Calculated properties

tetragonal SrGaAlS4 (space group P4/nbm), Si(Ga) center, at the defect's most favorable μ limit | r2SCAN with HSE06 band edges (remark: further charges may be stable) | formation energy at the VBM for charge state +1 -1.97 eV | formation energy at the VBM for charge state -1 5.14 eV
tetragonal Al2BiSb (space group I-42d), O(Sb) center, at the defect's most favorable μ limit | r2SCAN+rVV10 with HSE06 band edges | formation energy at the VBM for charge state +1 2.93 eV | formation energy at the VBM for charge state 0 3.47 eV | formation energy at the VBM for charge state -1 3.76 eV | formation energy at the VBM for charge state -2 5.12 eV | formation energy at the VBM for charge state -3 6.56 eV
antifluorite Na2S (space group Fm-3m), N on S's site, in the growth that favours it most | r2SCAN with HSE06 band edges | formation energy at the VBM for charge state +2 0.69 eV | formation energy at the VBM for charge state +1 1.34 eV | formation energy at the VBM for charge state 0 2.42 eV | formation energy at the VBM for charge state -1 5.12 eV
monoclinic BaSi7N10 (space group Pc), Pr(Ba) center, at the defect's most favorable μ limit | r2SCAN with HSE06 band edges | formation energy at the VBM for charge state +1 -1.70 eV | formation energy at the VBM for charge state 0 2.22 eV | formation energy at the VBM for charge state -1 6.76 eV | formation energy at the VBM for charge state -2 11.41 eV | formation energy at the VBM for charge state -3 16.22 eV
CdPdF6 (space group R-3), Ag on Cd's site, in the growth that favours it most | r2SCAN with HSE06 band edges | formation energy at the VBM for charge state 0 0.03 eV | formation energy at the VBM for charge state -1 2.70 eV
cubic Sr6ZrO8 (space group Fm-3m), Sr(i) center, at the defect's most favorable μ limit | r2SCAN with HSE06 band edges | formation energy at the VBM for charge state +2 -7.63 eV
beta-MgMoO4, Tb(Mg) center, Wyckoff 4i, x = 0.2, y = 0, z = 0.36, growth conditions giving the defect its lowest formation energy | r2SCAN with HSE06 band edges (remark: further charges may be stable) | formation energy at the VBM for charge state +1 -2.44 eV | formation energy at the VBM for charge state 0 1.12 eV
Pd(IO3)2 (space group Pbca), N on O's site, site 8c at 0.12 0.68 0.61, in equilibrium with the phases into which the crystal would decompose | r2SCAN+rVV10 with HSE06 band edges | formation energy at the VBM for charge state -1 5.67 eV
cubic ZnTe (space group F-43m), H(i) center, at the defect's most favorable μ limit | r2SCAN+rVV10 with HSE06 band edges | formation energy at the VBM for charge state +1 1.27 eV | formation energy at the VBM for charge state -1 3.30 eV
hexagonal Na6MgS4 (space group P6_3mc), V(Mg) center, at the defect's most favorable μ limit | r2SCAN with HSE06 band edges (remark: further charges may be stable) | formation energy at the VBM for charge state +4 0.51 eV | formation energy at the VBM for charge state +3 0.43 eV | formation energy at the VBM for charge state +2 0.31 eV | formation energy at the VBM for charge state +1 1.36 eV | formation energy at the VBM for charge state 0 2.15 eV | formation energy at the VBM for charge state -1 3.64 eV
Y6SeO12 (space group R-3), Y vacancy, in equilibrium with the phases into which the crystal would decompose | r2SCAN with HSE06 band edges | formation energy at the VBM for charge state +3 1.43 eV | formation energy at the VBM for charge state +2 2.19 eV | formation energy at the VBM for charge state +1 3.30 eV | formation energy at the VBM for charge state 0 4.82 eV | formation energy at the VBM for charge state -1 6.42 eV | formation energy at the VBM for charge state -2 8.20 eV
RbNa2TmF6 (space group R3, rhombohedral), holmium substitutional on sodium, 3a site, fractional coordinates 0, 0, 0.22, growth limit where the defect forms most readily | r2SCAN with HSE06 band edges | formation energy at the VBM for charge state +2 -12.02 eV | formation energy at the VBM for charge state +1 -5.04 eV | formation energy at the VBM for charge state 0 1.86 eV | formation energy at the VBM for charge state -1 10.33 eV | formation energy at the VBM for charge state -2 19.59 eV
monoclinic NaSi (space group C2/c), As(Si) center, at (0.06, 0.2, 0.69), Wyckoff 8f, defect E_form minimized over allowed chemical potentials | r2SCAN with HSE06 band edges | formation energy at the VBM for charge state +1 0.35 eV | formation energy at the VBM for charge state 0 1.31 eV | formation energy at the VBM for charge state -1 2.78 eV
trigonal Sr3Mg2Cu2As4 (space group P-3m1), Fe(Mg) center, at the defect's most favorable μ limit | r2SCAN with HSE06 band edges | formation energy at the VBM for charge state +1 0.78 eV | formation energy at the VBM for charge state 0 0.61 eV | formation energy at the VBM for charge state -1 1.16 eV
monoclinic Ga2Si2O7 (space group P2_1/c), Ga(Si) center, at the defect's most favorable μ limit | r2SCAN with HSE06 band edges (remark: further charges may be stable) | formation energy at the VBM for charge state +2 1.92 eV | formation energy at the VBM for charge state +1 2.33 eV | formation energy at the VBM for charge state 0 2.62 eV | formation energy at the VBM for charge state -1 4.24 eV
Si2(CN2)N2 (space group Aea2), Ta on C's site, in equilibrium with the phases into which the crystal would decompose | r2SCAN with HSE06 band edges (remark: further charges may be stable) | formation energy at the VBM for charge state +1 1.74 eV | formation energy at the VBM for charge state 0 4.90 eV | formation energy at the VBM for charge state -1 8.38 eV | formation energy at the VBM for charge state -2 12.72 eV | formation energy at the VBM for charge state -3 17.01 eV
tetragonal ordered Mg0.5Hg0.5SnAs2 (space group I-4), Li(Mg) center, at the defect's most favorable μ limit | r2SCAN+rVV10 with HSE06 band edges | formation energy at the VBM for charge state 0 0.81 eV | formation energy at the VBM for charge state -1 0.82 eV
orthorhombic ordered CdSe0.25S0.75 (space group Pmn2_1), Ho(Cd) center, 2a site at x = 0, y = 0.16, z = 0, growth conditions giving the lowest defect formation energy | r2SCAN+rVV10 with HSE06 band edges | formation energy at the VBM for charge state +1 -0.69 eV | formation energy at the VBM for charge state 0 1.33 eV
CaAgScS3 (space group P21/m), Zr on Sc's site, in the growth that favours it most | r2SCAN with HSE06 band edges | formation energy at the VBM for charge state +1 -0.29 eV | formation energy at the VBM for charge state 0 1.25 eV
IrTe6Br3 (space group R-3c), Se on Br's site, in equilibrium with the phases into which the crystal would decompose | r2SCAN+rVV10 with HSE06 band edges (remark: further charges may be stable) | formation energy at the VBM for charge state 0 0.64 eV | formation energy at the VBM for charge state -1 1.19 eV
Y2ScN3 (space group Immm), Y vacancy, in the growth that favours it most | r2SCAN with HSE06 band edges (remark: By its imaginary polar vibration the perfect crystal would distort at 0 K, and these numbers are for the undistorted form) | formation energy at the VBM for charge state +3 4.52 eV | formation energy at the VBM for charge state -2 7.51 eV | formation energy at the VBM for charge state -3 7.64 eV
tri-α-PbO2-type ZnTa2O6, V(Ta) center, 4c position, (x, y, z) = (0, 0.78, 0.25), growth chemical potentials minimizing the defect's E_form | r2SCAN with HSE06 band edges | formation energy at the VBM for charge state -5 15.82 eV